Computed values

Within r²SCAN, La2BiF11 (lanthanum bismuth fluoride) [Ibam] is found to have an electron effective mass for density of states calculations of 1.2 mₑ, a conduction-band effective DOS at 300 K of 3.3e+19 per cm³, a gap to the next-higher conduction band of 0.10 eV, a hole effective mass of 13 mₑ, an effective hole mass for density of states calculations of 22 mₑ and an effective density of states for holes at T = 300 K of 2.5e+21 per cm³.
Within r²SCAN, W2Mo [Cmmm] is found to have a calculated Eg of 0.00 eV.
Within HSE06 with spin–orbit coupling, Li2BaMg2Ge2 (lithium barium magnesium germanide) [R-3m] is found to have a Seebeck tensor component Saa at 300 K without doping of -14 μV K⁻¹, a Seebeck tensor component Saa at 600 K without doping of -1 μV K⁻¹, a Seebeck tensor component Saa at 900 K without doping of 4 μV K⁻¹, a c-axis Seebeck coefficient αc (undoped, T = 300 K) of -134 μV K⁻¹, a c-axis Seebeck coefficient αc (undoped, T = 600 K) of -144 μV K⁻¹ and a c-axis Seebeck coefficient αc (undoped, T = 900 K) of -146 μV K⁻¹.
AlGe (aluminum germanide) [P-1] was studied in r²SCAN, where its CIE L* equals 79, its CIELAB red-green coordinate a* equals 0.00, its colour coordinate b* equals -1 and its chroma C* equals 1.
Within r²SCAN, Ba2Sc2O5 (barium scandium oxide) [Pbam] (at T = 300 K) is found to have a frequency at which the normalised accumulated lattice thermal conductivity reaches 50% of 57 cm^-1 and a frequency at which the normalised accumulated lattice thermal conductivity reaches 90% of 311 cm^-1.
Within r²SCAN+U, CoO7P2 [P-1] is found to have an energy separation to the next valence band of the same spin of 0.00 eV.
Within HSE, BaNb5O8 (barium niobium oxide) [P4/m] (biaxially strained by -0.75% in the (001) plane) is found to have a calculated Eg of 0.00 eV.
Within r²SCAN, the Ir-Ga compound IrGa3 [Imm2] is found to have an intensity reflection coefficient at 450 nm of 53 %, an intensity reflection coefficient at 550 nm of 53 %, an intensity reflection coefficient at 633 nm of 53 % and an intensity reflection coefficient at 650 nm of 53 %.
B3LiN6Sr4 [Im-3m] was studied in r²SCAN, where its linear pressure coefficient of Eg equals 36.1 meV/GPa, its calculated dE_g/d ln V equals -2.87 eV, its calculated volume deformation potential of the minimum direct band gap equals -4.71 eV and its incompressibility K equals 79.4 GPa.
A missing Mg atom in BFMg2O3 [Pnma] (growth environment most conducive to this defect, lattice site 4c (0.13, 0.25, 0.57)) was studied in r²SCAN with HSE06 band edges (remark: further charges may be stable), where its defect formation energy at the valence band maximum (q = +2) equals 4.34 eV, its defect formation energy at the valence band maximum (q = -1) equals 3.98 eV and its defect formation energy at the valence band maximum (q = -2) equals 6.80 eV.
Within r²SCAN+rVV10 with HSE06 band edges, P63/mmc Pr(0001) on P-3m1 La2O3(0001) (remark: this method failed a lab check: a barrier's change between two metals on one substrate; 4f levels left out) is found to have an n-type Schottky barrier of 0.93 eV and a p-type Schottky barrier of 4.35 eV.
Au4ZrS4 (gold zirconium sulfide) [I-42m] was studied in GGA-PBEsol, where its cell volume per atom equals 21.8 A^3/atom.
Within r²SCAN+rVV10, KLiPbCl6 (potassium lithium lead chloride) [P312] is found to have a m* of holes parallel to the (001) plane of 8.1 mₑ and a c-axis hole mass mh,c of 10 mₑ.
H4O2SSeSi2 [Pc] was studied in HSE06+D3, where its cell volume per atom equals 14.6 A^3/atom.
Ga3InP2Sb2 [Pm] (uniaxial [100] strain of -4.5%, laterally clamped) was studied in r²SCAN (remark: without LO-TO splitting), where its ω_max(Γ) equals 364 cm^-1.
Si(111) contacted by Ru2Si, with Al segregation was studied in r²SCAN, where its interfacial energy per unit area (γ_int) equals 0.04 J/m².
Within r²SCAN+rVV10 shifted to the HSE06 gap, the K-Bi compound KBi [P21/c] is found to have a calculated offset of the absorption onset above the band gap of 0.07 eV, an absorption threshold for vertical transitions at α = 10 μm⁻¹ of 1.38 eV, a direct optical absorption coefficient α at λ = 589 nm of 38 per μm and an ideal solar cell efficiency η (thickness L = 0.5 μm, direct absorption) of 25.4 %.
Within r²SCAN, LaY7O12 (lanthanum yttrium oxide) [I212121] (remark: signs depend on the cell's orientation) is found to have a frequency-doubling coefficient d14 of 0.34 pm/V.
Within GGA-PBEsol, tantalum hemicarbide [P-3m1] is found to have a net magnetic moment μ of 0.00 μB per atom.
Within r²SCAN, KZn4As2P [P4/mmm] is found to have a main component Vzz of the EFG tensor at K of -0.25 ×10²¹ V/m², a K quadrupolar asymmetry parameter ηQ of 0.00, a magnitude of the K quadrupole coupling constant of 0.360 MHz, a K NQR frequency ν_NQR (highest line) of 0.180 MHz, a main component Vzz of the EFG tensor at Zn of -4.89 ×10²¹ V/m² and a Zn quadrupolar asymmetry parameter ηQ of 0.55.
Within r²SCAN+rVV10, C6H18N16O6 [P-1] is found to have an occupation n_2p per C atom of 2.0, a C 2p-band center vs. VBM (occupied states) of -5.61 eV, an occupation n_1s per H atom of 0.5, a H 1s-band center vs. VBM (occupied states) of -7.29 eV, an occupation n_2p per O atom of 4.6 and an O 2p-band center vs. VBM (occupied states) of -3.64 eV.
KPt3O6 (potassium platinum oxide) [Cmmm] was studied in r²SCAN, where its formation energy equals -0.80 eV/atom.
Within r²SCAN, CaNpO8Se2 [P-1] is found to have an energy above hull (E_hull) of 0.0 meV per atom, an E_coh of 4.93 eV/atom, a crystallographic density Dx of 5.10 g/cm3 and a spin-orbit-corrected formation energy per atom of -2.086 eV/atom.
Within r²SCAN, GdRu2Si2 [I4/mmm] is found to have a C11 of 281 GPa, a C12 of 124 GPa, a C13 of 94.8 GPa, a C33 of 224 GPa, a C44 of 79.9 GPa and a C66 of 125 GPa.